Computed values

HSE06 + spin-orbit coupling gives mobile holes (h⁺) in La2Ti2O5S2 in I4/mmm a thermoelectric power (TEP) at 900 K with doping of 1e+18 per cubic centimetre of 663 uV/K, a thermoelectric power (TEP) at 900 K with doping of 1e+19 per cubic centimetre of 466 uV/K, a thermoelectric power (TEP) at 900 K with doping of 1e+20 per cubic centimetre of 277 uV/K and a thermoelectric power (TEP) at 900 K with doping of 1e+21 per cubic centimetre of 145 uV/K.
r2SCAN + spin-orbit coupling gives electron transport in Cs2HgPdCl6 in I4/mmm (remark: The undoped crystal's own electrons and holes change the coefficient by 10 μV/K or more up to 10¹⁸ per cm³ at 900 K, and the second set's often at heavier doping and lower temperature too. Those values hang on the gap, and on giving electrons and holes the same relaxation time. r2SCAN usually makes a gap too narrow. HSE06 gives these bands a gap of 2.15 eV) a thermoelectric power (TEP) at 900 K with doping of 1e+18 per cubic centimetre of -524 uV/K, a thermoelectric power (TEP) at 900 K with doping of 1e+19 per cubic centimetre of -521 uV/K, a thermoelectric power (TEP) at 900 K with doping of 1e+20 per cubic centimetre of -326 uV/K and a thermoelectric power (TEP) at 900 K with doping of 1e+21 per cubic centimetre of -136 uV/K.
HSE06 + spin-orbit coupling predicts that holes in MgZnSe2 in Pna21 has a thermoelectric power (TEP) at 900 K with doping of 1e+18 per cubic centimetre of 691 uV/K, a thermoelectric power (TEP) at 900 K with doping of 1e+19 per cubic centimetre of 493 uV/K, a thermoelectric power (TEP) at 900 K with doping of 1e+20 per cubic centimetre of 298 uV/K and a thermoelectric power (TEP) at 900 K with doping of 1e+21 per cubic centimetre of 125 uV/K.
r2SCAN + spin-orbit coupling gives electron transport in spinel MgIn2S4 a thermoelectric power (TEP) at 900 K with doping of 1e+18 per cubic centimetre of -616 uV/K, a thermoelectric power (TEP) at 900 K with doping of 1e+19 per cubic centimetre of -419 uV/K, a thermoelectric power (TEP) at 900 K with doping of 1e+20 per cubic centimetre of -227 uV/K and a thermoelectric power (TEP) at 900 K with doping of 1e+21 per cubic centimetre of -81 uV/K.
r2SCAN + spin-orbit coupling predicts that electron transport in Zr2Pd2InSb in I-42d (remark: The undoped crystal's own electrons and holes change the coefficient by 10 μV/K or more up to 10¹⁸ per cm³ at 600 K and up to 10¹⁹ at 900 K, and the second set's often at heavier doping and lower temperature too. Those values hang on the gap, and on giving electrons and holes the same relaxation time. HSE06 gives these bands a gap of 0.63 eV) has a thermoelectric power (TEP) at 900 K with doping of 1e+18 per cubic centimetre of -171 uV/K, a thermoelectric power (TEP) at 900 K with doping of 1e+19 per cubic centimetre of -261 uV/K, a thermoelectric power (TEP) at 900 K with doping of 1e+20 per cubic centimetre of -293 uV/K and a thermoelectric power (TEP) at 900 K with doping of 1e+21 per cubic centimetre of -124 uV/K.
HSE06 + spin-orbit coupling predicts that mobile holes (h⁺) in CaMg2WN4 in Pmn21 has a thermoelectric power (TEP) at 900 K with doping of 1e+18 per cubic centimetre of 863 uV/K, a thermoelectric power (TEP) at 900 K with doping of 1e+19 per cubic centimetre of 665 uV/K, a thermoelectric power (TEP) at 900 K with doping of 1e+20 per cubic centimetre of 467 uV/K and a thermoelectric power (TEP) at 900 K with doping of 1e+21 per cubic centimetre of 269 uV/K.
HSE06 + spin-orbit coupling predicts that electron transport in Ta2O5 in Pbam has a thermoelectric power (TEP) at 900 K with doping of 1e+18 per cubic centimetre of -679 uV/K, a thermoelectric power (TEP) at 900 K with doping of 1e+19 per cubic centimetre of -481 uV/K, a thermoelectric power (TEP) at 900 K with doping of 1e+20 per cubic centimetre of -288 uV/K and a thermoelectric power (TEP) at 900 K with doping of 1e+21 per cubic centimetre of -125 uV/K.
HSE06 + spin-orbit coupling gives electrons in Bi4GeSe7 in P-3m1 a thermoelectric power (TEP) at 900 K with doping of 1e+19 per cubic centimetre of -171 uV/K and a thermoelectric power (TEP) at 900 K with doping of 1e+20 per cubic centimetre of -112 uV/K.
r2SCAN + spin-orbit coupling gives holes in K2TeCl6 in P21/c a thermoelectric power (TEP) at 900 K with doping of 1e+18 per cubic centimetre of 767 uV/K, a thermoelectric power (TEP) at 900 K with doping of 1e+19 per cubic centimetre of 568 uV/K, a thermoelectric power (TEP) at 900 K with doping of 1e+20 per cubic centimetre of 370 uV/K and a thermoelectric power (TEP) at 900 K with doping of 1e+21 per cubic centimetre of 168 uV/K.
r2SCAN + spin-orbit coupling gives electron transport in ScIr3Si7 in R-3c (remark: The undoped crystal's own electrons and holes change the coefficient by 10 μV/K or more up to 10²⁰ per cm³ at 300 K, up to 10²¹ at 600 K and up to 10²¹ at 900 K, and the second set's often at heavier doping and lower temperature too. Those values hang on the overlap, and on giving electrons and holes the same relaxation time. HSE06 gives these bands no gap) a thermoelectric power (TEP) at 900 K with doping of 1e+18 per cubic centimetre of -19 uV/K, a thermoelectric power (TEP) at 900 K with doping of 1e+19 per cubic centimetre of -21 uV/K, a thermoelectric power (TEP) at 900 K with doping of 1e+20 per cubic centimetre of -40 uV/K and a thermoelectric power (TEP) at 900 K with doping of 1e+21 per cubic centimetre of -76 uV/K.
HSE06 + spin-orbit coupling predicts that mobile holes (h⁺) in PbS in Pnma has a thermoelectric power (TEP) at 900 K with doping of 1e+18 per cubic centimetre of 670 uV/K, a thermoelectric power (TEP) at 900 K with doping of 1e+19 per cubic centimetre of 474 uV/K, a thermoelectric power (TEP) at 900 K with doping of 1e+20 per cubic centimetre of 286 uV/K and a thermoelectric power (TEP) at 900 K with doping of 1e+21 per cubic centimetre of 142 uV/K.
HSE06 + spin-orbit coupling gives electrons in C6H4CdN4S2 in P21/m a thermoelectric power (TEP) at 900 K with doping of 1e+18 per cubic centimetre of -770 uV/K, a thermoelectric power (TEP) at 900 K with doping of 1e+19 per cubic centimetre of -572 uV/K, a thermoelectric power (TEP) at 900 K with doping of 1e+20 per cubic centimetre of -373 uV/K and a thermoelectric power (TEP) at 900 K with doping of 1e+21 per cubic centimetre of -169 uV/K.